Simulation summary

Calculations on B4P3As (P3m1, trigonal) (applied [11-20]–[1-100] shear of +1.2%) with GLLB-SC yield a calculated direct band gap of 2.834 eV.
Calculations on a (100)-cut slab of TlHgCl (about 9 Å thick, orientation given in the ordered crystal's axes, with fluorine in place of the outermost chlorine) with HISS yield a calculated direct band gap of 2.289 eV.
With evGW0@r2SCAN, we obtain for V2LiNaSe3S (C2/m, monoclinic) a calculated direct band gap of 1.075 eV.
Calculations on Mg4SSe2Te (P-4m2, tetragonal) with r2SCAN0 yield a calculated direct band gap of 3.976 eV.
Calculations on YLiC (F-43m, cubic) with DD-RSH-CAM yield a calculated direct band gap of 1.357 eV.
Calculations on AuSrBaAs (F-43m, cubic) (at the lattice parameters of BaSrAuSb) with DD-r2SCANH yield a calculated direct band gap of 1.366 eV.
Calculations on AlSb3Nb4O16 (P1, triclinic) with r2SCAN50+SOC (remark: doubtful: the cell isn't fully relaxed) yield a calculated direct band gap of 6.149 eV.
With r2SCAN meta-GGA, we obtain for Cd7S2Se2Te3 (R3m, rhombohedral) a calculated direct band gap of 0.419 eV.
With DD-RSH-CAM, we obtain for Al2InScO6 (P-3m1, trigonal) (P = 8 GPa) a calculated direct band gap of 6.597 eV.
With HSE06 hybrid DFT, we obtain for KGeNO (Pca21, orthorhombic) a calculated direct band gap of 4.469 eV.
With r2SCAN meta-GGA, we obtain for AlGa2InP4 (I-4, tetragonal) a calculated direct band gap of 2.005 eV.